Bi3InO6 (R-3) / HSE06 hybrid DFT / E_form -1.18 eV/atom
Na₃LiMn₂O₆ (C2/m) / r2SCAN+U / TC 19 K / mean-field estimate of the ordering temperature 34 K / paramagnetic Curie temperature θp 34 K / magnon bandwidth W 9.1 meV / quadratic spin-wave dispersion coefficient 5.1 meV Å² / exchange constant A 0.11 pJ/m
LaAcO₂Te (I4mm), 300 K / r2SCAN meta-GGA / frequency at 50% cumulative lattice thermal conductivity for 100 nm grains 69 cm-1 / frequency at 90% cumulative lattice thermal conductivity for 100 nm grains 327 cm-1
Cu2Mn2TeO6 (C2/m) / HSE06 hybrid DFT (remark: not the ground state) / largest atomic spin magnetic moment 3.500 μ_B
silicon (Si), gallium on a lattice site complexed with boron on a lattice site / r2SCAN meta-GGA / relative energy of the most stable configuration found at 3.85 Å separation (q = -2, closest pair set to zero) -0.13 eV / relative energy of the most stable configuration found at 4.52 Å separation (q = -2, closest pair set to zero) -0.15 eV / relative energy of the most stable configuration found at 5.45 Å separation (q = -2, closest pair set to zero) -0.20 eV
FeSi-type PtGa, (210) face / r2SCAN meta-GGA / work function 4.85 eV
Ti4Ga3 (P6/mmm) / r2SCAN meta-GGA / B0 130 GPa
Ta₂Pd₃Se₈ (Pbam), missing palladium atom, 2a (0, 0, 0) / r2SCAN with HSE06 band edges / zero-phonon energy for electron capture at a centre of charge +1 0.68 eV / relaxation energy for electron capture in charge state +1 0.31 eV / average phonon energy for electron capture in charge state +1 17 meV / S (Huang–Rhys, lower bound) for e⁻ capture at q = +1 17.7 / configuration-coordinate crossing-point barrier for electron capture by the +1 charge state 0.11 eV / peak photon energy emitted if electron capture by the +1 charge state is radiative 0.37 eV
europium monoxide (EuO) (Fm3̄m) / BLYP / spin magnetic moment of Eu 6.62 μ_B [measured: ordered moment 6.9 μB (rock salt, for Eu)]
ε-dititanium nitride, (110) face, d_slab = 10.4 Å / r2SCAN meta-GGA / electronic density of states near the Fermi level (within about 0.2 eV) 0.723 states/eV per atom
BeCN2 (I-42d), Li on Be's site / DD-RSH-CAM / charge-state transition level (0/-) referenced to the VBM 1.59 eV / charge-state transition level (0/-) under the CBM 5.66 eV
RbHgPd2F8 (P-1) / r2SCAN meta-GGA / E_form -1.73 eV/atom
Gd₃ScO₆ (Cmc2₁), 600 K / r2SCAN meta-GGA / κL along a 2.0 W/(m·K) / lattice thermal conductivity along the b axis 1.9 W/(m·K) / c-axis phonon thermal conductivity kph 2.7 W/(m·K)
Ba₂CuWO₆ (I4/mmm), temperature: 300 / HSE06 hybrid DFT / fractional four-phonon scattering rate Γ4/Γ_tot of heat-carrying phonons at room temperature from the HSE06 Boltzmann transport equation (BTE) 10.9 % / Λ50 at room temperature (phonon BTE, HSE06) 11.1 nm
Mg10N4SeS3 (P1) / GGA-PBEsol / E_form -0.97 eV/atom
Hf2IrN2 (I4/mmm) / r2SCAN meta-GGA / ε″ (interband, 3 eV) 6.8 / ε″ (interband, 5 eV) 9.8
ZnGa2SiN4 (Pmn21) / HSE06 hybrid DFT / theoretical bandgap 4.13 eV
La₃CuAu₃ (Imm2) / r2SCAN meta-GGA / elastic shear modulus 13.4 GPa / modulus of elasticity 37.7 GPa / lateral contraction ratio ν 0.41 / crystallographic density Dx 9.84 g/cm3 / K 68.1 GPa / universal anisotropy index A^U 1.0
Co₂Al₂S₅ (C2) / r2SCAN meta-GGA (remark: the magnetic order is undecided) / maximum atomic magnetic moment μ_max 2.37 μ_B / μ_0M_s 0.19 T / E(lowest non-FM order) − E(FM) -89 meV per magnetic atom
B2 GdZn, (110) face / r2SCAN meta-GGA / γ_surf 1.06 J m⁻²
mullite-type Bi₂Al₄O₉, neutral missing aluminum atom, in the aluminum-rich limit, 4e position at fractional coordinates 0, 0, 0.26 / r2SCAN meta-GGA / defect formation energy (no ionic relaxation) 14.21 eV / total magnetic moment change ΔM 1 μ_B
YTi4Ir5 (P4/mmm) / r2SCAN meta-GGA / real part of the dielectric function at 633 nm 7.3 / imaginary part of the dielectric constant at a wavelength of 633 nm 21
TiPt₂Se₆ (P3̄m1) / PBEsol+DMFT / max. long-lived d moment (PM state) 0.105 μ_B / largest instantaneous d-shell moment m_inst 1.463 μ_B / mass enhancement m*/m 1.102
barium indium niobate (Ba₂InNbO₆) (Fm3̄m), 600 K / r2SCAN meta-GGA / third- to second-order force ratio F3/F2 in percent at classical thermal displacements 21 / 4ph percentage of the scattering rate of heat-carrying modes 22 / off-diagonal contribution to lattice thermal conductivity in percent 20
Ga₅As₃S₃ (Pmm2), missing arsenic atom, 1c position, (x, y, z) = (0.5, 0, 0.26) / DD-RSH-CAM (remark: further charges may be stable) / charge-state transition level (3+/+) referenced to the VBM 0.04 eV / charge-state transition level (3+/+) under the CBM 1.94 eV / charge-state transition level (+/-) referenced to the VBM 0.94 eV / charge-state transition level (+/-) under the CBM 1.04 eV / charge-state transition level (-/3-) referenced to the VBM 1.73 eV / charge-state transition level (-/3-) under the CBM 0.25 eV
IrSe₂F (C2/m), 300 K / r2SCAN meta-GGA / lattice thermal conductivity κL 15 W/(m·K) / phonon thermal conductivity of the isotopically pure crystal 16 W/(m·K) / lattice thermal conductivity κL for 100 nm grains 8.1 W/(m·K) / lattice heat diffusivity 7.5 mm²/s / ρc_v 2.01 MJ/(m³ K) / mode-heat-capacity-weighted average anharmonic linewidth as a percentage of frequency 0.73
CrV₂MoO₆ (R3), 600 K / r2SCAN+U / phonon thermal conductivity in the a direction inside one 100 nm grain 5.7 W/(m·K) / lattice thermal conductivity along the b axis within a single 100 nm grain 5.7 W/(m·K) / phonon thermal conductivity in the c direction inside one 100 nm grain 6.5 W/(m·K)
Cu₂SiS₃ (Cmc2₁), (110) face, CuSiS₂-terminated, with Cu₂S₂ beneath, from the bulk band edges / HSE06 hybrid DFT / surface EA 3.56 eV
Ru₂ZrAl (P4/mmm) / r2SCAN meta-GGA / unscreened Drude plasma energy 5.21 eV / minimum unscreened ħω_p over polarizations 5.10 eV / lowest plasmon frequency 20.62 eV / percentage of solar radiation absorbed by an opaque slab 48 % / T_vis of a 10 nm film 23 % / hyperbolic spectral bandwidth Δ(ħω) 0.00 eV
hemusite (Cu₆SnMoS₈) / DFT-LDA (remark: doubtful: the differences between the cells may be largely numerical noise or rounding) / electron band mass 0.19 m₀
Li₂CeN₂ (P3̄m1) / r2SCAN meta-GGA / specific heat capacity at constant volume cV (T = 298 K) 0.542 J g⁻¹ K⁻¹
MgV3O8 (P21/c) / r2SCAN+U / mh* (2° from c) 16 m₀